First-principles data

MACE-MPA-0 (machine-learned potential) run on tetragonal Ti4O5 (I4/m) finished: volume of the conventional unit cell (Z = 2) = 185.1 Å³, volume per atom = 10.28 Å³
PBE+D3(BJ) run on orthorhombic Sb2S3 (Pnma) finished: volume of the conventional unit cell (20 atoms) = 468.1 Å³, volume per atom = 23.40 Å³
r2SCAN+U run on triclinic MgV4O10 (P-1) finished: volume of the conventional unit cell = 182.0 Å³, number of atoms in the cell = 15
WC run on orthorhombic CdMg2SSe2 (Imm2) finished: volume of the conventional unit cell (Z = 2) = 309.5 Å³
r2SCAN+U run on triclinic Ge3Mo2O9 (P-1) finished: volume of the conventional unit cell (28 atoms) = 289.5 Å³
GFN1-xTB (tight binding) run on 2H-Si finished: volume of the conventional unit cell (4 atoms) = 88.12 Å³
r2SCAN+D4 run on hexagonal K3SmGa3B12S12I (P6322) finished: volume of the conventional unit cell = 1327 Å³, number of atoms in the cell = 64
r2SCAN+rVV10 run on Nb2SnC MAX phase (P63/mmc) finished: volume of the conventional unit cell (8 atoms) = 126.3 Å³, volume per atom = 15.79 Å³
r2SCAN meta-GGA run on FeSn2 (P6222) finished: volume of the conventional unit cell = 353.0 Å³, number of atoms in the cell = 18, volume per atom = 19.61 Å³
GGA-PBEsol run on rhombohedral Sc3Ag3VTe8 (R-3m) finished: volume of the conventional unit cell (hexagonal axes, 45 atoms) = 1182 Å³, volume per atom = 26.27 Å³
r2SCAN+D3(BJ) run on VSeS (R-3m) (remark: doubtful: a missing or small moment may come from starting with too little spin, or none) finished: volume of the conventional unit cell (hexagonal axes) = 334.5 Å³, number of atoms in the cell = 18, volume per atom = 18.58 Å³
HISS run on orthorhombic NbB (Pnma) finished: volume of the conventional unit cell (8 atoms) = 89.60 Å³
r2SCAN+SOC run on orthorhombic WMoIrCo (Pmmm) finished: volume of the conventional unit cell (Z = 1) = 55.42 Å³, volume per atom = 13.86 Å³
r2SCANh run on orthorhombic RbCd3ZnPAs2 (Pmm2) finished: volume of the conventional unit cell = 203.1 Å³, number of formula units Z = 1
PBEsol+D3 run on trigonal TeAsCl (P3m1) finished: volume of the conventional unit cell (Z = 1) = 75.62 Å³
r2SCAN+rVV10 run on monoclinic Lu(SeO3)F (P21/m) finished: volume of the conventional unit cell (Z = 2) = 188.6 Å³
rSCAN run on CsRbTe (P42/mmc) finished: volume of the conventional unit cell (Z = 2) = 339.5 Å³, volume per atom = 56.59 Å³
vdW-DF run on SrIrZn (P-6m2) finished: volume of the conventional unit cell = 73.32 Å³, number of atoms in the cell = 3
GGA-PBEsol run on rock-salt YTe (Fm-3m) finished: volume of the conventional unit cell (8 atoms) = 224.9 Å³
r2SCAN meta-GGA run on trigonal ordered Na0.5Li0.5BaVO4 (P-3m1) finished: volume of the conventional unit cell = 211.0 Å³, number of atoms in the cell = 14
r2SCAN meta-GGA run on orthorhombic Au4Zn2Ga (Cmcm) finished: volume of the conventional unit cell = 469.6 Å³, number of atoms in the cell = 28, volume per atom = 16.77 Å³
PET-OMat-S (machine-learned potential) run on orthorhombic Al4N2PSb (Amm2) finished: volume of the conventional unit cell = 263.6 Å³, number of atoms in the cell = 16
r2SCAN meta-GGA run on orthorhombic SrMg2In3 (Cmcm) finished: volume of the conventional unit cell = 664.3 Å³, number of atoms in the cell = 24
GGA-PBEsol run on cubic ZrAuZn2 (F-43m) finished: volume of the conventional unit cell = 265.2 Å³, number of atoms in the cell = 16
r2SCAN+rVV10 run on orthorhombic CuInTeS (I212121) finished: volume of the conventional unit cell (Z = 4) = 402.2 Å³
PET-MAD-S 1.6 (machine-learned potential) run on TaNb5AsP5 (Cm) finished: volume of the conventional unit cell = 388.8 Å³, number of formula units Z = 2
r2SCAN meta-GGA run on hexagonal Y6NiGe2 (P-62m) finished: volume of the conventional unit cell (9 atoms) = 227.1 Å³, volume per atom = 25.23 Å³
r2SCAN meta-GGA run on orthorhombic Zr3O3N2 (Cmcm) finished: volume of the conventional unit cell = 458.9 Å³, number of atoms in the cell = 32, volume per atom = 14.34 Å³
GGA-PBEsol run on rock-salt CaSe (Fm-3m) finished: volume of the conventional unit cell (8 atoms) = 202.9 Å³
HSE06 hybrid DFT run on NaICl6 (R-3) finished: volume of the conventional unit cell (hexagonal axes, 24 atoms) = 710.6 Å³
r2SCAN meta-GGA run on tetragonal ordered Pt3Ga0.5Al0.5 (P4/mmm) finished: volume of the conventional unit cell (8 atoms) = 118.6 Å³, volume per atom = 14.82 Å³
PET-MAD-S 1.6 (machine-learned potential) run on tetragonal Na2SrBiF (P4/mmm) finished: volume of the conventional unit cell = 119.9 Å³, number of atoms in the cell = 5